Task: estimate the r²SCAN result for Sr5In2Al3Sn (space group P-6m2).
Answer: CIE 1976 lightness 78, CIE a* -1, b* 2 and CIELAB chroma C* 2

Q: What does r²SCAN give for La3AgAl3 (space group C2/m)?
A: The CIE 1976 lightness is 81, the CIE a* is -1, the b* is 0.00 and the CIELAB chroma C* is 1.

Q: What does r²SCAN give for La4C5 (space group Pbam)?
A: The CIE 1976 lightness is 64, the CIE a* is -1, the b* is 7 and the CIELAB chroma C* is 8.

Q: What does r²SCAN+rVV10 give for BiCa2Ba2SbN (space group I4mm)?
A: The CIE 1976 lightness is 56, the CIE a* is -6, the b* is -6 and the CIELAB chroma C* is 9.

Q: What does r²SCAN give for Sc5AsSe4 (space group Immm)?
A: The CIE 1976 lightness is 46, the CIE a* is 23, the b* is -11 and the CIELAB chroma C* is 25.

Task: estimate the r²SCAN result for Nb11Hf (space group Cmmm).
Answer: CIE 1976 lightness 77, CIE a* 4, b* -3 and CIELAB chroma C* 5

Task: estimate the r²SCAN result for Ga2PdLa8 (space group C2/m).
Answer: CIE 1976 lightness 84, CIE a* -1, b* 2 and CIELAB chroma C* 2

Task: estimate the r²SCAN+rVV10 result for Ba2SbTe5 (space group I4mm).
Answer: CIE 1976 lightness 66, CIE a* 2, b* 7 and CIELAB chroma C* 8

Task: estimate the r²SCAN result for MgAgAu2Zn (space group P21/m).
Answer: CIE 1976 lightness 89, CIE a* 0.00, b* 4 and CIELAB chroma C* 4

Q: What does r²SCAN give for AlMg11Y (space group C2/m)?
A: The CIE 1976 lightness is 91, the CIE a* is 0.00, the b* is -1 and the CIELAB chroma C* is 1.

Task: estimate the r²SCAN result for HfZrNi4In2 (space group P-6m2).
Answer: CIE 1976 lightness 72, CIE a* -5, b* -4 and CIELAB chroma C* 6

Q: What does r²SCAN give for NbAl2 (space group Cmcm)?
A: The CIE 1976 lightness is 76, the CIE a* is 0.00, the b* is 4 and the CIELAB chroma C* is 4.